* LaAlO3 (110) (Pm-3m)/ZnF2 (110) (P42/mnm): r2SCAN+rVV10 with HSE06 band edges valence-band offset (LaAlO3 minus ZnF2) 2.12 eV, conduction-band offset (LaAlO3 minus ZnF2) 0.84 eV
* As2Se3 (010) (P21/c)/PbZrO3 (100) (Pbam): r2SCAN+rVV10 with HSE06 band edges valence-band offset (As2Se3 minus PbZrO3) 0.74 eV, conduction-band offset (As2Se3 minus PbZrO3) -0.83 eV
* BaCu2O2 (001) (I41/amd)/BaTe3 (001) (P-421m): r2SCAN+rVV10 with HSE06 band edges valence-band offset (BaCu2O2 minus BaTe3) 0.139 eV, conduction-band offset (BaCu2O2 minus BaTe3) 1.34 eV
* CuAlS2 (101) (I-42d)/Ba4As2O (101) (I4/mmm): r2SCAN+rVV10 with HSE06 band edges valence-band offset (CuAlS2 minus Ba4As2O) -1.88 eV, conduction-band offset (CuAlS2 minus Ba4As2O) 0.13 eV
* Fm-3m CaF2(110) on P21/c Ba2TiO4(10-1): r2SCAN+rVV10 with HSE06 band edges valence-band offset (CaF2 minus Ba2TiO4) -2.91 eV, conduction-band offset (CaF2 minus Ba2TiO4) 0.816 eV
* RbDyO2 (0001) (R-3m)/GeO2 (100) (P42/mnm), coincidence cell 2: r2SCAN+rVV10 with HSE06 band edges (remark: 4f levels left out) valence-band offset (RbDyO2 minus GeO2) 3.37 eV, conduction-band offset (RbDyO2 minus GeO2) 4.65 eV
* Se (10-10) (P3121)/SrAgP (0001) (P63/mmc): r2SCAN+rVV10 with HSE06 band edges valence-band offset (Se minus SrAgP) -0.38 eV, conduction-band offset (Se minus SrAgP) 0.25 eV
* BaSnO3 (110) (Pm-3m)/Ca3WO6 (10-1) (P21/c): r2SCAN+rVV10 with HSE06 band edges valence-band offset (BaSnO3 minus Ca3WO6) -0.0777 eV, conduction-band offset (BaSnO3 minus Ca3WO6) -2.11 eV
* AlP (110) (F-43m)/CaF2 (110) (Fm-3m): r2SCAN+rVV10 with HSE06 band edges valence-band offset (AlP minus CaF2) 5.93 eV, conduction-band offset (AlP minus CaF2) -1.29 eV
* RbHgF3 (100) (Pm-3m)/MgS (100) (Fm-3m): r2SCAN+rVV10 with HSE06 band edges valence-band offset (RbHgF3 minus MgS) -1.14 eV, conduction-band offset (RbHgF3 minus MgS) -2.75 eV
* ZnGeAs2 (100) (I-42d)/AlP (100) (F-43m), coincidence cell 2: r2SCAN+rVV10 with dielectric-dependent hybrid r2SCAN band edges (remark: not checked against measurements) valence-band offset (ZnGeAs2 minus AlP) 1.28 eV, conduction-band offset (ZnGeAs2 minus AlP) -0.29 eV
* ScAl3N4 (010) (Cm) [wurtzite (11-20)]/Ba3V2O8 (0001) (R-3m): r2SCAN+rVV10 with HSE06 band edges valence-band offset (ScAl3N4 minus Ba3V2O8) 1.63 eV, conduction-band offset (ScAl3N4 minus Ba3V2O8) 1.33 eV
* LiBr (100) (Fm-3m)/BeSe (100) (F-43m): r2SCAN+rVV10 with HSE06 band edges valence-band offset (LiBr minus BeSe) -2.25 eV, conduction-band offset (LiBr minus BeSe) 0.548 eV
* HfS2 (0001) (P-3m1)/MgAs4 (100) (P41212): r2SCAN+rVV10 with HSE06 band edges valence-band offset (HfS2 minus MgAs4) -1.14 eV, conduction-band offset (HfS2 minus MgAs4) -0.692 eV
* PbBrF (001) (P4/nmm)/HfPdSn (100) (F-43m): r2SCAN+rVV10 with HSE06 band edges valence-band offset (PbBrF minus HfPdSn) -2.86 eV
* P63/mmc BaAgP(0001) on Pmn21 Cu2HgSiSe4(010): r2SCAN+rVV10 with HSE06 band edges valence-band offset (BaAgP minus Cu2HgSiSe4) 1.15 eV, conduction-band offset (BaAgP minus Cu2HgSiSe4) 0.84 eV
* Pbca HfO2(001) on I-43d Bi4Si3O12(100): r2SCAN+rVV10 with HSE06 band edges valence-band offset (HfO2 minus Bi4Si3O12) -1.00 eV
* Fm-3m CaO(100) on I4/mcm Ba3SiO5(110): r2SCAN+rVV10 with HSE06 band edges valence-band offset (CaO minus Ba3SiO5) -0.32 eV, conduction-band offset (CaO minus Ba3SiO5) 0.05 eV
* AlGaN2 (100) (Pmc21) [wurtzite (11-20)]/LaAlO3 (100) (Pm-3m): r2SCAN+rVV10 with HSE06 band edges valence-band offset (AlGaN2 minus LaAlO3) 1.79 eV, conduction-band offset (AlGaN2 minus LaAlO3) 1.31 eV
* Rh2S3 (001) (Pbcn)/MnF2 (100) (P42/mnm): r2SCAN+rVV10 with HSE06 band edges valence-band offset (Rh2S3 minus MnF2) 1.51 eV, conduction-band offset (Rh2S3 minus MnF2) -2.16 eV
* WSe2 (0001) (P63/mmc)/PdF4 (110) (Fdd2): r2SCAN+rVV10 with HSE06 band edges valence-band offset (WSe2 minus PdF4) 2.16 eV, conduction-band offset (WSe2 minus PdF4) 0.624 eV
* ZnO (0001)A (P63mc)/AgScSe2 (10-10) (P-3m1): r2SCAN+rVV10 with HSE06 band edges valence-band offset (ZnO minus AgScSe2) -1.91 eV, conduction-band offset (ZnO minus AgScSe2) -0.74 eV
* YTaO4 (11-1) (P2/c)/CdS (11-20) (P63mc): r2SCAN+rVV10 with HSE06 band edges valence-band offset (YTaO4 minus CdS) -1.71 eV, conduction-band offset (YTaO4 minus CdS) 1.73 eV
* Pca21 ZrO2(100) on P21 HfZrO4(001) [ferroelectric hafnia (100)]: r2SCAN+rVV10 with HSE06 band edges valence-band offset (ZrO2 minus HfZrO4) 0.06 eV, conduction-band offset (ZrO2 minus HfZrO4) -0.16 eV